Ti3Mo3PtAl [R3, rhombohedral] by TM → volume of the conventional unit cell (hexagonal axes, Z = 3) 371.6 Å³, volume per atom 15.48 Å³
ZrNbO4 [P-4m2, tetragonal] by r²SCAN → cell volume 65.56 Å³, number of atoms in the cell 6
Ag2VCrO4 [P2/c, monoclinic] by PBE+U → conventional cell volume 204.3 Å³, number of formula units Z 2
BaMg2Pb3S6 [C2/m, monoclinic] by GGA-PBEsol → unit cell volume (Z = 2) 575.1 Å³, volume per atom 23.96 Å³
Ti2Sn3S10 [C2/m] by MACE-MPA-0+D3(BJ) (machine-learned potential) → unit cell volume 619.1 Å³, number of formula units Z 2
10H-ZnS [P63mc] by MACE-MPA-0 (machine-learned potential) → volume of the conventional unit cell (Z = 10) 404.4 Å³
MgCuO2 [Amm2] by GGA-PBEsol → conventional cell volume (8 atoms) 86.09 Å³, volume per atom 10.76 Å³
InGa2AlAs4 [P-42m, tetragonal] by GGA-PBEsol → unit cell volume (8 atoms) 192.5 Å³, volume per atom 24.06 Å³
Cu2CrSe4 [P-42m] by rev-vdW-DF2 → volume of the conventional unit cell 156.5 Å³, number of atoms in the cell 7
SrGeSe2 [Pmc21, orthorhombic] by r2SCAN+rVV10 → unit-cell volume (8 atoms) 206.9 Å³, volume per atom 25.86 Å³
NiSi2 [Fm-3m, cubic] by PET-MAD-S 1.6 (machine-learned potential) → volume of the conventional unit cell 154.8 Å³, number of formula units Z 4
BaZn2AgGe [I4mm, tetragonal] by r²SCAN → conventional cell volume (Z = 2) 222.7 Å³
TaSeS [R3m, rhombohedral] by rev-vdW-DF2 → cell volume V (hexagonal axes) 185.3 Å³, number of formula units Z 3
P2-NaCoO2 [P63/mmc, hexagonal] by HSE → unit cell volume 74.41 Å³, number of formula units Z 2
MgZnNF [P-6m2, hexagonal] by GGA-PBEsol → unit cell volume (Z = 1) 47.58 Å³, volume per atom 11.90 Å³
Co4Ti3Al [Im-3m] by r2SCAN+rVV10 → unit cell volume (Z = 2) 203.7 Å³
Yb3Al2Si3O12 [Ia-3d, cubic] by r²SCAN → conventional cell volume 1690 Å³, number of atoms in the cell 160
Ta2O5 [I4/mmm] by MACE-MPA-0 (machine-learned potential) → unit cell volume (14 atoms) 265.5 Å³
Co4PdZn5 [P21, monoclinic] by r²SCAN → unit cell volume (Z = 2) 252.2 Å³, volume per atom 12.61 Å³
NbS [P-6m2] by DFT-LDA → unit cell volume (Z = 1) 29.83 Å³, volume per atom 14.92 Å³
BaNb2O6 [C2/m, monoclinic] by r2SCANh → cell volume 280.8 Å³, number of formula units Z 2
In2GaNAs2 [P3m1, trigonal] by GGA-PBE → unit-cell volume 140.6 Å³, number of formula units Z 1
GdRh3 [P63/mmc] by r²SCAN → unit cell volume (24 atoms) 414.0 Å³
AgCd2AlSe4 [I-42m, tetragonal] by HSE → cell volume V (16 atoms) 429.9 Å³, volume per atom 26.87 Å³
UGeS [I4/mmm, tetragonal] by MACE-MPA-0 (machine-learned potential) → unit cell volume (12 atoms) 237.4 Å³
RbTlI2Br2 [C2/c] by HSE → unit-cell volume (Z = 4) 1124 Å³
Hg5Se4Te [I-4m2, tetragonal] by r²SCAN → cell volume 616.4 Å³, number of atoms in the cell 20, volume per atom 30.82 Å³
ScAlN2 [Pmc21, orthorhombic] by TM → unit cell volume 95.67 Å³, number of atoms in the cell 8, volume per atom 11.96 Å³
V2OH2F2 [C2/c] by HSE → cell volume V (Z = 4) 308.7 Å³
Ge7Sn [P3m1, trigonal] by SevenNet-0 (machine-learned potential) → conventional cell volume (8 atoms) 202.8 Å³
BaO2 [I41/amd, tetragonal] by PET-OMat-S (machine-learned potential) (remark: doubtful: it relaxed to a cell whose proportions differ from the given one's by over 8%) → unit cell volume (Z = 4) 322.7 Å³
RaAcCuSe3 [Cmcm] by HSE → cell volume (Z = 4) 735.1 Å³